## TiMoSi4 (space group P21/m)
DFT (PBEsol) results
cell volume (Z = 2): 167.9 Å³

## Ru2NiSi6 (space group Immm)
DFT (PBEsol) results
volume of the unit cell (Z = 2): 251.4 Å³

## Zn4SSe3 (space group R3m)
Stillinger-Weber (force field) results
cell volume V (hexagonal axes): 529.7 Å³
number of formula units Z: 3

## TiIrZnGa (space group F-43m)
DFT (r2SCAN) results
unit cell volume (Z = 4): 229.6 Å³
volume per atom: 14.35 Å³

## C2Si (space group Imm2)
PET-OMAD-S (machine-learned potential) results
conventional cell volume (12 atoms): 104.6 Å³

## Ti2MoNi (space group P4/mmm)
DFT (PBEsol) results
conventional cell volume: 56.89 Å³
number of formula units Z: 1

## (CO2)(TeF6) (space group P2/m)
r2SCAN+rVV10 results
cell volume (Z = 1): 138.4 Å³

## EuZnGeS4 (space group Fddd)
B3LYP results
unit cell volume: 5593 Å³
number of atoms in the cell: 224
volume per atom: 24.97 Å³

## C15H14N4O (space group P-1)
r2SCAN+rVV10 results
unit cell volume (Z = 2): 615.4 Å³
volume per atom: 9.050 Å³

## ZrPt4Au4 (space group I4/mmm)
PET-OMat-S (machine-learned potential) results
conventional cell volume (18 atoms): 306.0 Å³

## Ta4Nb2C5 (space group C2/m)
DFT (r2SCAN) results
cell volume: 264.9 Å³
number of formula units Z: 2

## ZrVGe (space group I4/mmm)
DFT (r2SCAN) results
unit cell volume (Z = 4): 205.6 Å³

## Cs2TlLuI6 (space group Fm-3m)
HSEsol results
cell volume: 1940 Å³
number of formula units Z: 4
volume per atom: 48.51 Å³

## Na2SnBi5 (space group I4/mmm)
DFT (r2SCAN) results
unit cell volume: 471.2 Å³
number of atoms in the cell: 16

## Si3Ge2Sn (space group Imm2)
PET-MAD-S 1.6 (machine-learned potential) results
unit cell volume (Z = 2): 279.1 Å³

## Sc10Bi5Sb3Te2 (space group Amm2)
DFT (PBEsol) results
unit cell volume: 1014 Å³
number of atoms in the cell: 40